compound; space group; method; mean Bader basin volume (Cs) [Å³]; mean Bader basin volume (At) [Å³]; mean Bader basin volume (F) [Å³]
CsAtF; I4/mmm; r²SCAN+rVV10; 36.2; 48.4; 17.2